## SrInGa (space group P3m1)
HSE06 results
remark: doubtful: it relaxed to a cell whose proportions differ from the given one's by over 8%
cell volume: 88.68 Å³
number of atoms in the cell: 3

## Si8C7ONH (space group P3m1)
r2SCAN results
cell volume: 187.6 Å³
number of formula units Z: 1

## Mg3Y2Sb4 (space group P-43m)
r2SCAN results
cell volume: 318.2 Å³
number of formula units Z: 1
volume per atom: 35.36 Å³

## cubic Ta2WMn (space group Fm-3m)
PBEsol results
cell volume: 244.8 Å³
number of formula units Z: 4
volume per atom: 15.30 Å³

## PbPtTe (space group P213)
r2SCAN+rVV10 results
cell volume (Z = 4): 292.1 Å³

## Na7Sb6S13 (space group C2/m)
r2SCAN+rVV10 results
cell volume (Z = 2): 1156 Å³

## YRu3B2 (space group P6/mmm)
r2SCAN results
cell volume: 78.59 Å³
number of formula units Z: 1

## orthorhombic K2Pt3S4 (space group Fddd)
r2SCAN results
cell volume (72 atoms): 1722 Å³

## rhombohedral La8RhIr4 (space group R-3m)
r2SCAN results
cell volume (hexagonal axes, 39 atoms): 1227 Å³
volume per atom: 31.47 Å³

## tetragonal ordered Si0.25Ge0.75 (space group P-4m2)
PBEsol results
cell volume (4 atoms): 88.70 Å³

## LuSCl (space group Pmmn)
r2SCAN+rVV10 results
cell volume (6 atoms): 150.5 Å³

## Ti4Co4Sb3As (space group P-43m)
MACE-MPA-0+D3(BJ) (machine-learned potential) results
cell volume (12 atoms): 191.9 Å³